First-principles data

Calculations on Y3Ru2Ge4 (C2/m) with r2SCAN yield a real part of the dielectric constant at a wavelength of 633 nm of 4.2 and an absorptive part ε2 of the complex permittivity for 633 nm light of 16.

Calculations on CaNiPd2Ga4 (R-3m) with r2SCAN yield a per-atom electron population of the occupied Ni(3d) states of 8.9, a centroid of the occupied Ni 3d PDOS (EF = 0) of -2.01 eV, a per-atom electron population of the occupied Pd(4d) states of 9.3, a centroid of the occupied Pd 4d PDOS (EF = 0) of -3.77 eV, a per-atom electron population of the occupied Ga(4s) states of 1.2 and a centroid of the occupied Ga 4s PDOS (EF = 0) of -6.71 eV.